Calculated properties

* Cs4HgGa12Sb6P4 in I-42m: r2SCAN meta-GGA volume of the unit cell (Z = 2) 1419 Å³
* Pd4GeSn in P-6m2: DFT (PBEsol) volume of the unit cell 93.43 Å³, number of formula units Z 1
* MoSe2Te2W in P3m1: DFT-LDA volume of the unit cell 128.6 Å³, number of formula units Z 1, volume per atom 21.44 Å³
* beta-hafnium nitride bromide in R-3m: r2SCAN+D4 volume of the unit cell (hexagonal axes, Z = 6) 334.3 Å³, volume per atom 18.57 Å³